Calculated properties

HgCdAs4O12 (C2/m)
functional: r²SCAN+rVV10
unit cell volume: 402.8 Å³
number of atoms in the cell: 36
volume per atom: 11.19 Å³

SnGe9Si2 (P-4m2)
functional: GFN1-xTB (tight binding)
unit cell volume: 294.1 Å³
number of formula units Z: 1

Ti6InSb (Pm-3)
functional: DFT (r2SCAN)
unit cell volume: 146.0 Å³
number of atoms in the cell: 8
volume per atom: 18.25 Å³

intermetallic Ta2Ni2Au (P4/mbm)
functional: EAM (force field)
unit cell volume: 149.7 Å³
number of atoms in the cell: 10